First-principles data

barium perchlorate [Fddd]; r²SCAN; pressure derivative of the band gap: 104 meV/GPa; calculated change in band gap per unit volumetric strain: -4.19 eV; calculated direct-gap volume deformation potential a<sub>V</sub>: -4.19 eV; bulk modulus (K): 40.2 GPa
B13N2 [R-3m]; r²SCAN; average B Bader charge: 0.36 e; average N Bader charge: -2.37 e
Nb<sub>3</sub>Te<sub>2</sub> [I4/mmm]; PBEsol+DMFT; largest lasting magnetic moment of any d shell in the paramagnetic regime: 0.064 μB; highest instantaneous on-site magnetic moment of the d electrons: 1.748 μB; quasiparticle mass renormalisation: 1.097
Ca<sub>5</sub>Si<sub>3</sub>(112) surface [I4/mcm], outermost layer a half layer of Ca, subsurface Ca; r²SCAN; Δz of surface Ca (positive away from the slab center): -0.29 angstrom
BaPaUO<sub>6</sub> [P-31c]; r²SCAN; separation of the two highest valence bands in the VBM spin channel: 0.00 eV; energy distance to the opposite-spin VBM: 2.12 eV
Li<sub>3</sub>PaGe<sub>2</sub>Se<sub>6</sub> [C2/m]; r2SCAN shifted to the HSE06 gap; refractive index at 589 nm normal to the ab plane: 3.07; real part of the refractive index for E ∥ a at 589 nm: 3.63; refractive index n<sub>b</sub> at 589 nm: 3.64
Y<sub>2</sub>Ni<sub>2</sub>Au(010) surface [Cmmm], outermost layer a half layer of Au, subsurface Y; r²SCAN; surface energy γ: 1.22 J m-2
YMg<sub>2</sub>SbO<sub>6</sub> [R3], on the lattice of YCd2SbO6; GGA-PBEsol; static k value: 17.8
C<sub>6</sub>H<sub>15</sub>Cl<sub>3</sub>N<sub>3</sub>Sc [P2<sub>1</sub>/m]; r2SCAN+rVV10; density-of-states mass of conduction electrons: 20 m0; conduction-band effective DOS at room temperature: 2.2e+21 per cm³; energy distance from the lowest conduction band to the next: 0.00 eV; hole effective mass: 5.2 m0; hole DOS mass m<sub>dh</sub>: 7.3 m0; 300 K effective density of valence-band states N<sub>V</sub>: 4.9e+20 per cm³
SrCa<sub>5</sub>S<sub>6</sub>(010) surface [C2/m], 6.0 Å film; HSE; surface electron affinity: 2.35 eV
Y<sub>6</sub>Au<sub>5</sub>Sn [Cmmm]; r²SCAN; imaginary part of the interband dielectric function at 0.5 eV: 85; imaginary part of the interband dielectric function at 0.75 eV: 43; imaginary part of the interband dielectric function at 1 eV: 25; imaginary part of the interband dielectric function at 1.25 eV: 17; imaginary part of the interband dielectric function at 1.5 eV: 14; imaginary part of the interband dielectric function at 2 eV: 11
Sc<sub>8</sub>P<sub>3</sub>Te<sub>3</sub>S [R-3m], neutral sulfur self-interstitial, 30-atom cell; r²SCAN; largest displacement magnitude among host-lattice atoms: 0.147 angstrom